Calculated properties

ordered Hf0.25Zr0.75S2 (space group No. 1) by CHGNet 0.3.0 (machine-learned potential) => conventional cell volume 247.6 Å³, number of atoms in the cell 12
InAlGa2TeSe3 (space group No. 8) by PET-MAD-S 1.6+D3(BJ) (machine-learned potential) => conventional cell volume (16 atoms) 438.2 Å³, volume per atom 27.39 Å³
lutetium oxychloride (space group No. 129) by PBE (remark: doubtful) => conventional cell volume (6 atoms) 115.7 Å³
Pd2ZnSi2 (space group No. 12) by PBEsol => conventional cell volume (Z = 2) 157.5 Å³
NiAg2 (space group No. 139) by BEEF-vdW => conventional cell volume (Z = 2) 95.53 Å³
NaSn2P2 (space group No. 164) by r2SCAN+rVV10 => conventional cell volume (5 atoms) 122.3 Å³, volume per atom 24.46 Å³
Ba2SnRuO6 (space group No. 123) by SevenNet-0 (machine-learned potential) => conventional cell volume (Z = 1) 141.5 Å³, volume per atom 14.15 Å³
TaNi (space group P21/m) by PET-OMat-S (machine-learned potential) => conventional cell volume (Z = 2) 57.43 Å³
CuGe2Sb2As (space group No. 8) by HSE06 => conventional cell volume (Z = 2) 308.7 Å³
NaNi4O4F (space group No. 139) by r2SCAN+rVV10 => conventional cell volume 187.0 Å³, number of formula units Z 2, volume per atom 9.350 Å³
LuSbO4 (space group No. 36) by r2SCAN => conventional cell volume (24 atoms) 302.9 Å³
C15 ZrCr2 (space group No. 227) by rev-vdW-DF2 => conventional cell volume (Z = 8) 356.4 Å³, volume per atom 14.85 Å³
LiCoC4O4 (space group No. 215) by PET-OMat-S (machine-learned potential) => conventional cell volume (10 atoms) 178.8 Å³, volume per atom 17.88 Å³
B2 HfRu (space group Pm-3m) by PET-OMAD-S (machine-learned potential) => conventional cell volume 32.97 Å³, number of formula units Z 1
CdHgZn2Te4 (space group No. 156) by PBEsol => conventional cell volume 248.4 Å³, number of atoms in the cell 8
TlSe-type In0.5Ga0.5Se by r2SCAN => conventional cell volume 417.4 Å³, number of atoms in the cell 16, volume per atom 26.09 Å³
MnIrPtAu (space group No. 47) by HSEsol => conventional cell volume 59.54 Å³, number of formula units Z 1
Rb3Li2RhF9 (space group No. 164) by r2SCAN => conventional cell volume 224.1 Å³, number of formula units Z 1
MnMoPtNi (space group No. 47) by r2SCAN (remark: doubtful) => conventional cell volume 54.77 Å³, number of formula units Z 1
Sc3Zr (space group No. 221) by HSE06 => conventional cell volume 97.93 Å³, number of atoms in the cell 4, volume per atom 24.48 Å³
In2AlAs3 (space group No. 119) by PET-OMAD-S (machine-learned potential) => conventional cell volume 315.9 Å³, number of formula units Z 2, volume per atom 26.32 Å³
lutetium(III) selenide (space group No. 62) by r2SCAN+rVV10 => conventional cell volume 486.0 Å³, number of formula units Z 4
C10H6N4O4 (space group No. 69) by rVV10 => conventional cell volume (96 atoms) 918.2 Å³
C2H6ClN5 (space group P212121) by r2SCAN+rVV10 => conventional cell volume 543.8 Å³, number of atoms in the cell 56